Simulation summary

When SrPtPoO6 (P312) is calculated with HSE06 hybrid DFT, the unit cell volume is 133.8 Å³, the number of formula units Z is 1 and the volume per atom is 14.87 Å³.